Computed values

With r²SCAN+rVV10, we obtain for GeMgP<sub>2</sub> [I-42d, tetragonal] a total spin moment per formula unit of 0.00 μB.
With r²SCAN+rVV10, we obtain for indium tin telluride (In<sub>2</sub>Sn<sub>2</sub>Te<sub>3</sub>) [R-3m, rhombohedral] a total spin moment per formula unit of 0.00 μB.
Calculations on europium cobalt germanide (EuCo<sub>2</sub>Ge<sub>2</sub>) [I4/mmm, tetragonal] with PBE yield a total spin moment per formula unit of 6.93 μB.
Calculations on lithium nickel fluoride (LiNiF<sub>2</sub>) [C2/m, monoclinic] with r²SCAN+U yield a total spin moment per formula unit of 0.00 μB.
With r²SCAN+U, we obtain for ilmenite CoO<sub>3</sub>Ti a total spin moment per formula unit of 0.00 μB.
With PBEsol, we obtain for TiMnIrRu [P42/mmc] (remark: another spin order may be lower) a total spin moment per formula unit of 3.83 μB.
Calculations on bismuth chromium oxide (BiCrO<sub>3</sub>) [R3c, rhombohedral] with HSE06 yield a total spin moment per formula unit of 0.00 μB.
Calculations on Br<sub>24</sub>H<sub>32</sub>N<sub>8</sub>Te<sub>3</sub>Zr [Pm-3m, cubic] with HSE06+D3 yield a total spin moment per formula unit of 0.00 μB.
Calculations on yttrium zirconium nitride (YZr<sub>2</sub>N<sub>3</sub>) [Immm, orthorhombic] with r²SCAN yield a total spin moment per formula unit of 0.00 μB.
With r²SCAN+U, we obtain for magnesium manganese chromium oxide (Mg<sub>14</sub>MnCrO<sub>16</sub>) [Pmmm, orthorhombic] a total spin moment per formula unit of 0.00 μB.
With r²SCAN, we obtain for hexagonal Gd<sub>2</sub>O<sub>2</sub>S a total spin moment per formula unit of 0.00 μB.
With r²SCAN, we obtain for FePd2Cu [P4/mmm] a total spin moment per formula unit of 3.75 μB.
Calculations on the Ti-Nb-Ni compound Ti<sub>2</sub>NbNi<sub>9</sub> [R-3m, rhombohedral] with r²SCAN yield a total spin moment per formula unit of 0.00 μB.
Calculations on the Ni-W compound Ni<sub>3</sub>W [Pm-3m, cubic] with PBEsol (remark: another spin order may be lower) yield a total spin moment per formula unit of 1.60 μB.
With PBEsol, we obtain for the Fe-Pt-Pd compound Fe<sub>2</sub>Pt<sub>2</sub>Pd<sub>3</sub> [I4/mmm, tetragonal] (remark: another spin order may be lower) a total spin moment per formula unit of 6.92 μB.
Calculations on barium titanium cobalt oxide (Ba<sub>4</sub>TiCoO<sub>8</sub>) [Cmmm, orthorhombic] with HSE06 (remark: another spin order may be lower) yield a total spin moment per formula unit of 1.00 μB.
Calculations on CaMgO<sub>6</sub>Te<sub>2</sub> [P2<sub>1</sub>/c, monoclinic] with r²SCAN yield a total spin moment per formula unit of 0.00 μB.
Calculations on Gd2MoO6 [C2/c] with r²SCAN (remark: the magnetic order is undecided) yield a total spin moment per formula unit of 0.00 μB.
Calculations on Pt2BeGa2Si [R3m] with r²SCAN yield a total spin moment per formula unit of 0.00 μB.
With PBEsol, we obtain for GdAuOSe [P4/nmm] (remark: another spin order may be lower) a total spin moment per formula unit of 7.0 μB.
With r²SCAN+rVV10, we obtain for cerium actinium fluoride (CeAcF<sub>6</sub>) [P2<sub>1</sub>/m, monoclinic] (remark: the magnetic order is undecided) a total spin moment per formula unit of 1.00 μB.
With r²SCAN+U, we obtain for Sr4MnSnO8 [P4/mmm] a total spin moment per formula unit of 0.00 μB.
With r²SCAN, we obtain for barium technetium phosphide (BaTcP) [P4/nmm, tetragonal] a total spin moment per formula unit of 0.53 μB.
Calculations on LaV2Ge2 [I4/mmm] with r²SCAN yield a total spin moment per formula unit of 0.00 μB.
With PBE+D3(BJ), we obtain for Br<sub>3</sub>Cl<sub>3</sub>Ti<sub>2</sub> [Pm, monoclinic] a total spin moment per formula unit of 0.31 μB.
Calculations on AgCu2AsS4 [Pmn21] with HSE06 yield a total spin moment per formula unit of 0.00 μB.
Calculations on Rb2NaMnO4 [P21/m] with r²SCAN+rVV10 yield a total spin moment per formula unit of 2.0 μB.
Calculations on Cl<sub>3</sub>O<sub>10</sub>Se<sub>2</sub>Yb<sub>5</sub> [C2/m, monoclinic] with r²SCAN yield a total spin moment per formula unit of 0.00 μB.
Calculations on GeSbZr [P4/nmm, tetragonal] with r²SCAN+rVV10 yield a total spin moment per formula unit of 0.00 μB.
Calculations on alpha-PtO2 [P-3m1] with optB86b-vdW yield a total spin moment per formula unit of 0.00 μB.
Calculations on L12-ordered CoPt<sub>3</sub> with HSE06 yield a total spin moment per formula unit of 3.4 μB.
Calculations on Ag2CuAlS4 [I-4] with r²SCAN yield a total spin moment per formula unit of 0.5 μB.